Crystal, Space group, Theory, Result
C₄Si₂Zn, R-3m, r2SCAN, "unit cell volume (hexagonal axes, Z = 3) 417.9 Å³"
Si3B4, P1, r2SCAN, unit cell volume (42 atoms) 538.9 Å³
Au₅Cu₃, I4mm, PET-MAD-S 1.6 (machine-learned potential), unit cell volume 248.2 Å³; number of atoms in the cell 16
SrCd, Pm-3m, PBEsol, cell volume V (2 atoms) 62.97 Å³; volume per atom 31.48 Å³
HgSe₂Zn, Pm, PET-OMAD-S (machine-learned potential), unit cell volume 101.5 Å³; number of formula units Z 1; volume per atom 25.37 Å³
Gd₂Ni₂O₅, R32, r2SCAN+U, "conventional cell volume (hexagonal axes, Z = 21) 2476 Å³"
Ag₃La₃Zn₈, Immm, r2SCAN, volume of the conventional unit cell 556.9 Å³; number of formula units Z 2
Bi₃Ca₅O, P6₃/mcm, r2SCAN, volume of the unit cell 484.9 Å³; number of formula units Z 2
GaIn₂P₃, Imm2, PET-OMAD-S (machine-learned potential), unit-cell volume (12 atoms) 282.3 Å³; volume per atom 23.53 Å³
cuprite red copper oxide, -, PBEsol, unit cell volume (Z = 2) 76.69 Å³; volume per atom 12.78 Å³
ZrO₂ (zirconium(IV) oxide), P3₁21, PBE, volume of the unit cell (9 atoms) 232.5 Å³
PPb₂Pd₃, Cmc2₁, r2SCAN, unit cell volume (24 atoms) 465.8 Å³
InN₄Sc₃, Pmmm, MACE-MPA-0 (machine-learned potential), unit cell volume 94.48 Å³; number of formula units Z 1
Hf₂O₆Sn, Pnnm, r2SCAN, volume of the conventional unit cell (18 atoms) 223.6 Å³
Pb₄S₃Se₃Zn₂, P3m1, r2SCAN, volume of the unit cell 366.0 Å³; number of formula units Z 1; volume per atom 30.50 Å³
cristobalite-type BPO4, I-4, r2SCAN, volume of the conventional unit cell (12 atoms) 126.1 Å³; volume per atom 10.51 Å³
B₂Co₅GeSc₂, P4/mbm, r2SCAN, unit cell volume 220.6 Å³; number of formula units Z 2
AlHf₆P₂, P-62m, r2SCAN+rVV10, cell volume 331.9 Å³; number of formula units Z 2
Cl₆KRb₂Rh, P-3m1, HSEsol, volume of the unit cell 322.1 Å³; number of formula units Z 1; volume per atom 32.21 Å³
In4S5Se, C2, CHGNet 0.3.0+D3(BJ) (machine-learned potential), unit cell volume 455.9 Å³; number of formula units Z 2
BiNbOs, F-43m, r2SCAN, volume of the conventional unit cell (12 atoms) 252.0 Å³
N₂ScY, P4/mmm, PET-OMAD-S (machine-learned potential), cell volume V (4 atoms) 51.28 Å³; volume per atom 12.82 Å³
AgAuTa₁₆, C2/m, PET-MAD-S 1.6 (machine-learned potential), volume of the conventional unit cell (36 atoms) 644.1 Å³
CaCdZn, Imm2, r2SCAN, conventional cell volume (12 atoms) 280.3 Å³; volume per atom 23.36 Å³